Q: What does r²SCAN give for Ca2Tl8Pb (P4/mmm)?
A: The energy above hull (E_hull) is 61 meV/atom, the cohesion energy is 2.31 eV/atom, the DOS at EF is 0.53 per eV per atom, the bare electronic specific heat coefficient γ is 13.9 mJ/(mol K²), the crystallographic density Dx is 9.70 g/cm³ and the formation energy with SOC is -0.195 eV/atom.

Task: estimate the r²SCAN result for Ba5PtAu2O (Cmc21).
Answer: energy above hull (E_hull) 42 meV/atom, cohesion energy 4.00 eV/atom, DOS at EF 0.48 per eV per atom, bare electronic specific heat coefficient γ 10.08 mJ/(mol K²), crystallographic density Dx 6.86 g/cm³ and formation energy with SOC -1.142 eV/atom

Task: estimate the r2SCAN+rVV10 result for Ba2SrAlO (P4/mmm).
Answer: energy above hull (E_hull) 65 meV/atom, cohesion energy 3.86 eV/atom, DOS at EF 0.35 per eV per atom, bare electronic specific heat coefficient γ 4.15 mJ/(mol K²) and crystallographic density Dx 4.39 g/cm³

Q: What does r²SCAN give for La2Ni3P4 (P-4m2)?
A: The energy above hull (E_hull) is 20 meV/atom, the cohesion energy is 5.03 eV/atom, the DOS at EF is 0.39 per eV per atom, the bare electronic specific heat coefficient γ is 8.28 mJ/(mol K²) and the crystallographic density Dx is 6.40 g/cm³.